Within r²SCAN, Zn3Pt4MgSr2 in P-4m2 is found to have a real part of the dielectric function at 633 nm of -6.1 and an imaginary relative permittivity (2nk) at 633 nm of 17.
La2Pt3Cu in Fmmm was studied in r²SCAN, where its real part of the dielectric function at 633 nm equals 14 and its imaginary relative permittivity (2nk) at 633 nm equals 19.
GaZr3O in Cmcm was studied in r²SCAN, where its real part of the dielectric function at 633 nm equals 5.0 and its imaginary relative permittivity (2nk) at 633 nm equals 17.
Within r²SCAN, GaZnPt2La in I-4m2 is found to have a real part of the dielectric function at 633 nm of -8.1 and an imaginary relative permittivity (2nk) at 633 nm of 9.2.
Rh2BaSb2 in P4/nmm was studied in r²SCAN, where its real part of the dielectric function at 633 nm equals -1.6 and its imaginary relative permittivity (2nk) at 633 nm equals 11.
CuIrY2 in Fm-3m was studied in r²SCAN, where its real part of the dielectric function at 633 nm equals -1.9 and its imaginary relative permittivity (2nk) at 633 nm equals 9.5.
AlPtTb in Pnma was studied in r²SCAN, where its real part of the dielectric function at 633 nm equals -3.2 and its imaginary relative permittivity (2nk) at 633 nm equals 15.
Ga3Pt4YSr2 in P-4m2 was studied in r²SCAN, where its real part of the dielectric function at 633 nm equals -5.9 and its imaginary relative permittivity (2nk) at 633 nm equals 11.
Zr2VRh in P4/mmm was studied in r²SCAN, where its real part of the dielectric function at 633 nm equals -2.6 and its imaginary relative permittivity (2nk) at 633 nm equals 23.
PdPtAl2 in P21 was studied in r²SCAN, where its real part of the dielectric function at 633 nm equals -1.8 and its imaginary relative permittivity (2nk) at 633 nm equals 18.
Hf4InSn in Cmmm was studied in r²SCAN, where its real part of the dielectric function at 633 nm equals -0.07 and its imaginary relative permittivity (2nk) at 633 nm equals 28.
Within r²SCAN, Ir3Ti3Ge2Si in P-62m is found to have a real part of the dielectric function at 633 nm of 9.5 and an imaginary relative permittivity (2nk) at 633 nm of 24.
Within r²SCAN, Ca2RuAgN in P4/mmm is found to have a real part of the dielectric function at 633 nm of -4.8 and an imaginary relative permittivity (2nk) at 633 nm of 10.
Within r2SCAN+rVV10, NaPbBi in Cmc21 is found to have a real part of the dielectric function at 633 nm of 7.1 and an imaginary relative permittivity (2nk) at 633 nm of 25.
Within r²SCAN, Ni3Sr in R-3m is found to have a real part of the dielectric function at 633 nm of -2.9 and an imaginary relative permittivity (2nk) at 633 nm of 13.
Within r2SCAN+rVV10, Zr2PS2 in R-3m is found to have a real part of the dielectric function at 633 nm of -0.14 and an imaginary relative permittivity (2nk) at 633 nm of 8.0.
Zr4GeP in P4/mcc was studied in r²SCAN, where its real part of the dielectric function at 633 nm equals 0.75 and its imaginary relative permittivity (2nk) at 633 nm equals 20.
AlCrW2 in Immm was studied in r²SCAN, where its real part of the dielectric function at 633 nm equals 15 and its imaginary relative permittivity (2nk) at 633 nm equals 31.
InCu2Rh5La2 in P4/mbm was studied in r²SCAN, where its real part of the dielectric function at 633 nm equals -3.1 and its imaginary relative permittivity (2nk) at 633 nm equals 19.
CrMnRuSn in F-43m was studied in r²SCAN, where its real part of the dielectric function at 633 nm equals 8.3 and its imaginary relative permittivity (2nk) at 633 nm equals 19.
Within r²SCAN, WZr2B6 in P6/mmm is found to have a real part of the dielectric function at 633 nm of -4.6 and an imaginary relative permittivity (2nk) at 633 nm of 14.
Y6P5 in C2/m was studied in r²SCAN, where its real part of the dielectric function at 633 nm equals 9.1 and its imaginary relative permittivity (2nk) at 633 nm equals 7.9.
LaAg2In3 in Immm was studied in r²SCAN, where its real part of the dielectric function at 633 nm equals -13 and its imaginary relative permittivity (2nk) at 633 nm equals 21.
Within r2SCAN+rVV10, C16H8Br4I3S12 in P-1 is found to have a real part of the dielectric function at 633 nm of 5.9 and an imaginary relative permittivity (2nk) at 633 nm of 0.28.
Within r²SCAN, RuV3Ta2 in R-3m is found to have a real part of the dielectric function at 633 nm of 5.8 and an imaginary relative permittivity (2nk) at 633 nm of 43.
Within r²SCAN, FeNi5Al4 in P4/mmm is found to have a real part of the dielectric function at 633 nm of -1.4 and an imaginary relative permittivity (2nk) at 633 nm of 10.
Within r²SCAN, AuNiSc2 in P4/mmm is found to have a real part of the dielectric function at 633 nm of -0.63 and an imaginary relative permittivity (2nk) at 633 nm of 6.4.
Within r²SCAN, RuVNb in P4/nmm is found to have a real part of the dielectric function at 633 nm of 12 and an imaginary relative permittivity (2nk) at 633 nm of 30.
Within r²SCAN, CuPd2Mg8 in C2/m is found to have a real part of the dielectric function at 633 nm of -20 and an imaginary relative permittivity (2nk) at 633 nm of 13.
Rh6Mg2C in Fm-3m was studied in r²SCAN, where its real part of the dielectric function at 633 nm equals -11 and its imaginary relative permittivity (2nk) at 633 nm equals 13.
Within r2SCAN+rVV10, zinc monoantimonide in P-1 is found to have a real part of the dielectric function at 633 nm of 14 and an imaginary relative permittivity (2nk) at 633 nm of 16.
ZrScSe2 in Imm2 was studied in r²SCAN, where its real part of the dielectric function at 633 nm equals 6.6 and its imaginary relative permittivity (2nk) at 633 nm equals 13.